Calculated properties

Calculations on Fe4Co2SnSi (P-4m2) with r²SCAN yield a R(450 nm) of 53 %, a R(550 nm) of 56 %, a R(633 nm) of 59 % and a R(650 nm) of 59 %.
With r²SCAN, we obtain for TbFe2Si2 (I4/mmm) a R(450 nm) of 39 %, a R(550 nm) of 45 %, a R(633 nm) of 46 % and a R(650 nm) of 47 %.